DFT results

monoclinic nickel platinum sulfide (Ni2PtS6) [C2/m] / r2SCAN+rVV10 shifted to the HSE06 gap / theoretical absorption onset relative to the band gap 0.33 eV / optical absorption edge at 10 μm⁻¹ (direct transitions only) 1.29 eV / direct absorption coefficient at 589 nm 50 per μm / ideal solar cell efficiency for a 0.5 μm thick absorber with direct absorption only 14.0 %
monoclinic sodium manganese selenide (Na2MnSe3) [C2/m] / r2SCAN shifted to the HSE06 gap / theoretical absorption onset relative to the band gap 0.36 eV / optical absorption edge at 10 μm⁻¹ (direct transitions only) 1.23 eV / direct absorption coefficient at 589 nm 36 per μm / ideal solar cell efficiency for a 0.5 μm thick absorber with direct absorption only 17.8 %
SrCa4Te5 [I4/mmm] / r2SCAN+rVV10 shifted to the HSE06 gap / theoretical absorption onset relative to the band gap 1.00 eV / optical absorption edge at 10 μm⁻¹ (direct transitions only) 3.43 eV / direct absorption coefficient at 589 nm 0.00 per μm / ideal solar cell efficiency for a 0.5 μm thick absorber with direct absorption only 2.2 %
trigonal Gd2GeBr2 [P-3m1] / r2SCAN+rVV10 shifted to the HSE06 gap / theoretical absorption onset relative to the band gap 0.30 eV / optical absorption edge at 10 μm⁻¹ (direct transitions only) 0.89 eV / direct absorption coefficient at 589 nm 19 per μm / ideal solar cell efficiency for a 0.5 μm thick absorber with direct absorption only 11.6 %
rhombohedral KPbBr3 (potassium lead tribromide) [R3c] / r2SCAN shifted to the HSE06 gap + spin-orbit coupling / theoretical absorption onset relative to the band gap 0.07 eV / optical absorption edge at 10 μm⁻¹ (direct transitions only) 3.04 eV / direct absorption coefficient at 589 nm 0.00 per μm / ideal solar cell efficiency for a 0.5 μm thick absorber with direct absorption only 17.4 %
TlCeSe2 [R-3m] / r2SCAN+rVV10 shifted to the HSE06 gap / theoretical absorption onset relative to the band gap 0.11 eV / optical absorption edge at 10 μm⁻¹ (direct transitions only) 4.03 eV / direct absorption coefficient at 589 nm 0.00 per μm / ideal solar cell efficiency for a 0.5 μm thick absorber with direct absorption only 11.8 %
NaPbAuS2 [P2/c] / r2SCAN+rVV10 shifted to the HSE06 gap / theoretical absorption onset relative to the band gap 1.24 eV / optical absorption edge at 10 μm⁻¹ (direct transitions only) 3.17 eV / direct absorption coefficient at 589 nm 0.00 per μm / ideal solar cell efficiency for a 0.5 μm thick absorber with direct absorption only 5.0 %
monoclinic thallium silver thorium telluride (Tl2Ag2ThTe4) [C2/m] / r2SCAN+rVV10 shifted to the HSE06 gap / theoretical absorption onset relative to the band gap 0.38 eV / optical absorption edge at 10 μm⁻¹ (direct transitions only) 2.37 eV / direct absorption coefficient at 589 nm 2.0 per μm / ideal solar cell efficiency for a 0.5 μm thick absorber with direct absorption only 19.8 %
monoclinic Tl2PaSb2Se6 [C2/m] / r2SCAN+rVV10 shifted to the HSE06 gap / theoretical absorption onset relative to the band gap 0.14 eV / optical absorption edge at 10 μm⁻¹ (direct transitions only) 3.19 eV / direct absorption coefficient at 589 nm 1.5 per μm / ideal solar cell efficiency for a 0.5 μm thick absorber with direct absorption only 14.9 %
trigonal Y2SiI2 [P-3m1] / r2SCAN+rVV10 shifted to the HSE06 gap / theoretical absorption onset relative to the band gap 0.46 eV / optical absorption edge at 10 μm⁻¹ (direct transitions only) 0.94 eV / ideal solar cell efficiency for a 0.5 μm thick absorber with direct absorption only 7.9 %
tetragonal KZn4As2P [P4/mmm] / r2SCAN shifted to the HSE06 gap / theoretical absorption onset relative to the band gap 1.21 eV / optical absorption edge at 10 μm⁻¹ (direct transitions only) 2.75 eV / direct absorption coefficient at 589 nm 2.7 per μm / ideal solar cell efficiency for a 0.5 μm thick absorber with direct absorption only 9.3 %
OsBrCl4 [P-1] / r2SCAN+rVV10 shifted to the HSE06 gap / theoretical absorption onset relative to the band gap 0.06 eV / optical absorption edge at 10 μm⁻¹ (direct transitions only) 1.88 eV / direct absorption coefficient at 589 nm 20 per μm / ideal solar cell efficiency for a 0.5 μm thick absorber with direct absorption only 27.2 %
monoclinic IrH2Cl6 [C2/c] / r2SCAN+rVV10 shifted to the HSE06 gap / theoretical absorption onset relative to the band gap 0.06 eV / optical absorption edge at 10 μm⁻¹ (direct transitions only) 2.32 eV / direct absorption coefficient at 589 nm 0.30 per μm / ideal solar cell efficiency for a 0.5 μm thick absorber with direct absorption only 29.3 %
trigonal cesium potassium thallium telluride (CsKTl2Te2) [P-3m1] / r2SCAN shifted to the HSE06 gap + spin-orbit coupling / theoretical absorption onset relative to the band gap 0.44 eV / optical absorption edge at 10 μm⁻¹ (direct transitions only) 2.01 eV / direct absorption coefficient at 589 nm 16 per μm / ideal solar cell efficiency for a 0.5 μm thick absorber with direct absorption only 19.1 %
RbTlInCl3 [C2/m] / r2SCAN+rVV10 shifted to the HSE06 gap / theoretical absorption onset relative to the band gap 0.31 eV / optical absorption edge at 10 μm⁻¹ (direct transitions only) 2.79 eV / direct absorption coefficient at 589 nm 0.00 per μm / ideal solar cell efficiency for a 0.5 μm thick absorber with direct absorption only 13.1 %
tetragonal rubidium calcium europium antimonide (Rb2CaEuSb2) [P-4m2] / r2SCAN+rVV10 shifted to the HSE06 gap / theoretical absorption onset relative to the band gap 0.08 eV / optical absorption edge at 10 μm⁻¹ (direct transitions only) 3.68 eV / direct absorption coefficient at 589 nm 3.5 per μm / ideal solar cell efficiency for a 0.5 μm thick absorber with direct absorption only 21.5 %
monoclinic gold rhodium fluoride (AuRhF5) [C2/c] / r2SCAN shifted to the HSE06 gap / theoretical absorption onset relative to the band gap 0.19 eV / optical absorption edge at 10 μm⁻¹ (direct transitions only) 2.30 eV / direct absorption coefficient at 589 nm 0.00 per μm / ideal solar cell efficiency for a 0.5 μm thick absorber with direct absorption only 17.0 %
monoclinic lithium silver bismuth sulfide (LiAg2Bi3S6) [C2/m] / r2SCAN shifted to the HSE06 gap + spin-orbit coupling / theoretical absorption onset relative to the band gap 0.58 eV / optical absorption edge at 10 μm⁻¹ (direct transitions only) 1.74 eV / direct absorption coefficient at 589 nm 33 per μm / ideal solar cell efficiency for a 0.5 μm thick absorber with direct absorption only 15.8 %
monoclinic nickel plutonium oxide (NiPu2O8) [C2/m] / r2SCAN shifted to the HSE06 gap / theoretical absorption onset relative to the band gap 0.25 eV / optical absorption edge at 10 μm⁻¹ (direct transitions only) 2.59 eV / direct absorption coefficient at 589 nm 0.00 per μm / ideal solar cell efficiency for a 0.5 μm thick absorber with direct absorption only 11.2 %
K3La2NdTe6 [C2/m] / r2SCAN+rVV10 shifted to the HSE06 gap (remark: 4f levels left out) / theoretical absorption onset relative to the band gap 0.62 eV / optical absorption edge at 10 μm⁻¹ (direct transitions only) 2.84 eV / direct absorption coefficient at 589 nm 0.00 per μm / ideal solar cell efficiency for a 0.5 μm thick absorber with direct absorption only 6.4 %
Ruddlesden–Popper Cs2SnI2Cl2 / r2SCAN+rVV10 shifted to the HSE06 gap / theoretical absorption onset relative to the band gap 0.00 eV / optical absorption edge at 10 μm⁻¹ (direct transitions only) 3.08 eV / direct absorption coefficient at 589 nm 5.4 per μm / ideal solar cell efficiency for a 0.5 μm thick absorber with direct absorption only 22.2 %
monoclinic Ag2TeS3 [Cc] / r2SCAN shifted to the HSE06 gap / theoretical absorption onset relative to the band gap 0.12 eV / optical absorption edge at 10 μm⁻¹ (direct transitions only) 2.65 eV / direct absorption coefficient at 589 nm 0.00 per μm / ideal solar cell efficiency for a 0.5 μm thick absorber with direct absorption only 14.7 %
orthorhombic SnWO4 (stannous tungstate) [Cmmm] / r2SCAN shifted to the HSE06 gap / theoretical absorption onset relative to the band gap 0.37 eV / optical absorption edge at 10 μm⁻¹ (direct transitions only) 2.56 eV / direct absorption coefficient at 589 nm 2.7 per μm / ideal solar cell efficiency for a 0.5 μm thick absorber with direct absorption only 23.3 %
Cs3MoBr7 [Cm] / r2SCAN+U+rVV10 shifted to the HSE06 gap / theoretical absorption onset relative to the band gap 0.21 eV / optical absorption edge at 10 μm⁻¹ (direct transitions only) 1.47 eV / direct absorption coefficient at 589 nm 1.6 per μm / ideal solar cell efficiency for a 0.5 μm thick absorber with direct absorption only 24.1 %